DFT (r2SCAN) run on ZrPdSn in F-43m finished: unit cell volume (12 atoms) = 256.9 Å³
DFT (PBEsol) run on Mn3Ga4 in Immm finished: unit cell volume = 190.4 Å³, number of atoms in the cell = 14
PET-OMat-S (machine-learned potential) run on Rh7Si in Fm-3m finished: unit cell volume = 441.0 Å³, number of atoms in the cell = 32
SevenNet-0 (machine-learned potential) run on In2C3P6 in Cmmm (remark: doubtful: it relaxed to a cell whose proportions differ from the given one's by over 8%) finished: cell volume V = 558.6 Å³, number of formula units Z = 2
PET-MAD-S 1.6+D3(BJ) (machine-learned potential) run on Al2GaB3P6 in Cm finished: conventional cell volume = 374.9 Å³, number of atoms in the cell = 24
PET-OMat-S (machine-learned potential) run on Fe7Pt2Co5 in P4/mmm finished: conventional cell volume (Z = 1) = 170.7 Å³
DFT (r2SCAN) run on NaAg2ScCl6 in R-3 finished: unit cell volume (hexagonal axes) = 718.4 Å³, number of atoms in the cell = 30, volume per atom = 23.95 Å³
DFT (PBE) run on ZrO2 in Pca2_1 finished: conventional cell volume (Z = 4) = 139.3 Å³
r2SCAN+D3(BJ) run on VZr2Se5S in Cm finished: unit cell volume = 421.0 Å³, number of atoms in the cell = 18
MACE-MPA-0 (machine-learned potential) run on GeS2 in Fd-3m finished: conventional cell volume (48 atoms) = 957.5 Å³
r2SCAN+rVV10 run on Ta8Nb2B5 in C2/m finished: unit-cell volume = 433.5 Å³, number of formula units Z = 2, volume per atom = 14.45 Å³
r2SCAN+rVV10 run on Cu3Al in Pmmn finished: volume of the unit cell (8 atoms) = 95.41 Å³
DFT (r2SCAN) run on NbW9 in P-1 finished: unit cell volume = 160.8 Å³, number of atoms in the cell = 10
hybrid DFT (HSE06) run on MgGa2SiAs4 in Aem2 finished: cell volume V = 740.5 Å³, number of formula units Z = 4
r2SCAN+rVV10 run on CsAg2BiCl6 in R3 finished: volume of the unit cell (hexagonal axes) = 849.6 Å³, number of atoms in the cell = 30, volume per atom = 28.32 Å³
PET-OMat-S+D3(BJ) (machine-learned potential) run on SrAlSnH in P3m1 finished: volume of the conventional unit cell = 86.21 Å³, number of formula units Z = 1, volume per atom = 21.55 Å³
AM05 run on SrSn2S3 in C2/m finished: unit-cell volume = 301.4 Å³, number of formula units Z = 2
DFT (PBEsol) run on CoP in Pnma finished: cell volume V (8 atoms) = 88.49 Å³, volume per atom = 11.06 Å³
DFT (r2SCAN) run on Sr4Cu4Cd in P-3m1 finished: cell volume (9 atoms) = 266.1 Å³, volume per atom = 29.57 Å³
DFT (PBE) run on KBe2F5 in P321 finished: unit cell volume = 116.2 Å³, number of formula units Z = 1
PBEsol+D3(BJ) run on BaBiSbO6 in P312 finished: unit cell volume = 149.2 Å³, number of formula units Z = 1
DFT (r2SCAN) run on ScSi3N5 in P2_1/m finished: cell volume = 779.0 Å³, number of formula units Z = 8
DFT (PBEsol) run on MgZnSn2As4 in I-4 finished: conventional cell volume (16 atoms) = 419.8 Å³
MACE-MPA-0 (machine-learned potential) run on Cd2SnO4 in Pbam finished: conventional cell volume (14 atoms) = 184.8 Å³